| Crystal | Space group | System | Method | Result |
|---|---|---|---|---|
| PdIrYLa | F$\bar{4}$3m, #216 | - | r2SCAN meta-GGA | average volume per atom 22.2 Å³/atom |
| NaHf$_2$As$_3$O$_{12}$ | R$\bar{3}$c, #167 | substitutional N on the O site (NO), Wyckoff site 36f, x = 0.01, y = 0.19, z = 0.19, optimal growth conditions for forming this defect | r2SCAN with HSE06 band edges | energy of formation for net charge +1 with the electron chemical potential at the VBM 2.40 eV; energy of formation for net charge 0 with the electron chemical potential at the VBM 3.96 eV; energy of formation for net charge -1 with the electron chemical potential at the VBM 6.59 eV |